DFT results

| Compound | Theory | Remark | Result |
|---|---|---|---|
| Pnma BaI2(001) on Fd-3m Si(111), fit 2 | r2SCAN+rVV10 with HSE06 band edges | - | valence-band edge of the film above that of the substrate -2.28 eV; conduction-band edge of the film above that of the substrate 0.500 eV |
| BaMgF<sub>4</sub>(010) with a SnO<sub>2</sub>(100) overlayer | r2SCAN+rVV10 with HSE06 band edges | - | valence-band edge of the film above that of the substrate 1.92 eV; conduction-band edge of the film above that of the substrate -4.70 eV |
| AlInAs<sub>2</sub>(001) [zincblende (100)] with a cubic CdSe(100) overlayer, coincidence cell 4 | r2SCAN+rVV10 with dielectric-dependent hybrid r2SCAN band edges | not checked against measurements | valence-band edge of the film above that of the substrate -0.65 eV; conduction-band edge of the film above that of the substrate -0.49 eV |
| BaO<sub>2</sub>(110) with a Bi<sub>2</sub>Se<sub>3</sub>(0001) overlayer | r2SCAN+rVV10 with HSE06 band edges | - | valence-band edge of the film above that of the substrate 0.0962 eV; conduction-band edge of the film above that of the substrate -3.54 eV |
| Cmc21 HfGeTe4(010) on I41/amd TiO2(112) | r2SCAN+rVV10 with HSE06 band edges | - | valence-band edge of the film above that of the substrate 3.33 eV; conduction-band edge of the film above that of the substrate 0.385 eV |
| Ge(110) with a Ca<sub>3</sub>SiO(100) overlayer | r2SCAN+rVV10 with HSE06 band edges | - | valence-band edge of the film above that of the substrate -0.0324 eV; conduction-band edge of the film above that of the substrate -0.150 eV |
| ZnTe(110) with a SiS<sub>2</sub>(010) overlayer | r2SCAN+rVV10 with HSE06 band edges | - | valence-band edge of the film above that of the substrate -1.56 eV; conduction-band edge of the film above that of the substrate 0.284 eV |
| HfSiO<sub>4</sub>(101) with a cubic LaAlO<sub>3</sub>(110) overlayer | r2SCAN+rVV10 with HSE06 band edges | - | valence-band edge of the film above that of the substrate 0.59 eV; conduction-band edge of the film above that of the substrate -1.83 eV |
| CuAlS<sub>2</sub>(110) with a CuGaS<sub>2</sub>(110) overlayer | r2SCAN+rVV10 with dielectric-dependent hybrid r2SCAN band edges | - | valence-band edge of the film above that of the substrate 0.41 eV |
| Sr<sub>3</sub>Sn<sub>2</sub>O<sub>7</sub>(100) with a LaN(100) overlayer | r2SCAN+rVV10 with HSE06 band edges | - | valence-band edge of the film above that of the substrate 3.08 eV; conduction-band edge of the film above that of the substrate -0.412 eV |
| P63/mmc BaAgSb(10-12) on R-3m KDyS2(10-11) | r2SCAN+rVV10 with HSE06 band edges | 4f levels left out | valence-band edge of the film above that of the substrate 3.05 eV; conduction-band edge of the film above that of the substrate 0.240 eV |
| CsHgF<sub>3</sub>(100) with a Sc<sub>2</sub>O<sub>3</sub>(100) overlayer | r2SCAN+rVV10 with HSE06 band edges | - | valence-band edge of the film above that of the substrate -0.05 eV; conduction-band edge of the film above that of the substrate 3.30 eV |
| P63/mmc MoS2(0001) on P4/nmm NdOCl(001) | r2SCAN+rVV10 with HSE06 band edges | 4f levels left out | valence-band edge of the film above that of the substrate 2.15 eV; conduction-band edge of the film above that of the substrate -2.34 eV |
| InGaAs<sub>2</sub>(100) [zincblende (110)] with a tetragonal BaTiO<sub>3</sub>(100) overlayer | r2SCAN+rVV10 with HSE06 band edges | - | valence-band edge of the film above that of the substrate -2.55 eV; conduction-band edge of the film above that of the substrate 0.18 eV |
| In<sub>2</sub>Ge<sub>2</sub>O<sub>7</sub>(110) with an YTaO<sub>4</sub>(010) overlayer | r2SCAN+rVV10 with HSE06 band edges | - | valence-band edge of the film above that of the substrate 0.05 eV; conduction-band edge of the film above that of the substrate 1.81 eV |
| YF<sub>3</sub>(111) with an AgInTe<sub>2</sub>(110) overlayer | r2SCAN+rVV10 with HSE06 band edges | - | valence-band edge of the film above that of the substrate 5.74 eV; conduction-band edge of the film above that of the substrate -3.78 eV |